DFT-r2SCAN predicts that Ga9Co2Ca (P6/mmm) has a Co 3d electron count per atom (filled states) of 8.0, a barycentre of the filled part of the Co 3d band referenced to the Fermi energy of -2.20 eV, a Ga 4s electron count per atom (filled states) of 1.1, a barycentre of the filled part of the Ga 4s band referenced to the Fermi energy of -6.64 eV, a Ga 4p electron count per atom (filled states) of 2.2 and a barycentre of the filled part of the Ga 4p band referenced to the Fermi energy of -4.12 eV.

DFT-HSE06 gives the (V_Mo–W_Mo) defect complex in 2H-moly disulfide (remark: W_Mo–v_Mo(-3) may not be converged; v_Mo(-3) may not be converged) a pairing energy (positive if bound) for (W_Mo-V_Mo)^{-3} from W_Mo^{0} + V_Mo^{-3} of 0.09 eV.

r2SCAN-L gives SnPb7Se8 (Fm-3m) ((001) in-plane biaxial strain of +0.5%) a volume of 29.7 Å³/atom.

DFT-r2SCAN predicts that PtRhSr4 (C2/c) has a plasma frequency of 2.27 eV, a v_F,rms of 3.81 ×10⁵ m/s, a ρλ of 38.6 ×10⁻¹⁶ Ω m², a plasma frequency along the direction where it is lowest of 1.78 eV, an ω_p,max of 2.87 eV and a ρλ product along the best axis of 25.6 ×10⁻¹⁶ Ω m².

DFT-r2SCAN gives BaCaSn (Pnma) an average QTAIM charge of Ba of 1.17 e, an average QTAIM charge of Ca of 1.31 e and an average QTAIM charge of Sn of -2.47 e.

r2SCAN+rVV10 gives Mg3SnTe4 (P2/c) (at 300 K) a lattice thermal conductivity κ_L of an individual 100 nm crystallite along the a axis of 1.1 W m-1 K-1, a b-axis lattice thermal conductivity of a single 100 nm grain of 1.0 W m-1 K-1 and a single-grain lattice thermal conductivity κ_l (c axis, 100 nm grain) of 1.1 W m-1 K-1.

r2SCAN + SOC gives holes in Hg3MgSe4 (I-42m) (remark: The undoped crystal's own electrons and holes change the coefficient by 10 μV/K or more up to 10¹⁹ per cm³ at 600 K and up to 10²⁰ at 900 K, and the second set's often at heavier doping and lower temperature too. Those values, of which some even have their sign reversed, hang on the gap, and on giving electrons and holes the same relaxation time. r2SCAN usually makes a gap too narrow. HSE06 gives these bands a gap of 0.69 eV) a thermoelectric power (TEP) at 600 K with doping of 1e+18 per cubic centimetre of -98 μV/K, a thermoelectric power (TEP) at 600 K with doping of 1e+19 per cubic centimetre of 358 μV/K, a thermoelectric power (TEP) at 600 K with doping of 1e+20 per cubic centimetre of 238 μV/K and a thermoelectric power (TEP) at 600 K with doping of 1e+21 per cubic centimetre of 105 μV/K.

DFT-r2SCAN gives Li3Na5Cl8 (R-3m) a Cl 3p electron count per atom (filled states) of 5.8 and a centroid of the occupied Cl 3p PDOS (E_VBM = 0) of -0.94 eV.